1. C$_{10}$H$_{12}$BN$_{3}$O$_{2}$ (#7): r2SCAN+rVV10 m*$_{DOS}$ (electrons) 5.0 mₑ, conduction band effective density of states N$_{c}$ at room temperature 2.8e+20 per cm³, energy separation to the next conduction band 0.00 eV, hole effective mass m$_{p}$* 10 mₑ, valence band DOS mass 8.4 mₑ, VB effective density of states at room temperature 6.1e+20 per cm³
2. Th$_{3}$As$_{2}$N$_{2}$ (#12): r2SCAN m*$_{DOS}$ (electrons) 0.51 mₑ, conduction band effective density of states N$_{c}$ at room temperature 9.2e+18 per cm³, energy separation to the next conduction band 1.08 eV, hole effective mass m$_{p}$* 0.55 mₑ, valence band DOS mass 1.0 mₑ, VB effective density of states at room temperature 2.5e+19 per cm³
3. UTe4Br5 (P-1): r2SCAN+rVV10 m*$_{DOS}$ (electrons) 7.8 mₑ, conduction band effective density of states N$_{c}$ at room temperature 5.5e+20 per cm³, spacing of the two lowest conduction bands in the spin channel of the CBM 0.02 eV, hole effective mass m$_{p}$* 7.8 mₑ, valence band DOS mass 4.9 mₑ, VB effective density of states at room temperature 2.7e+20 per cm³
4. Cs$_{2}$CuMnCl$_{6}$ (#129): r2SCAN+U+rVV10 m*$_{DOS}$ (electrons) 2.7 mₑ, conduction band effective density of states N$_{c}$ at room temperature 1.1e+20 per cm³, spacing of the two lowest conduction bands in the spin channel of the CBM 0.00 eV, energy of the opposite-spin conduction band minimum above the CBM 3.05 eV, hole effective mass m$_{p}$* 0.89 mₑ, valence band DOS mass 1.4 mₑ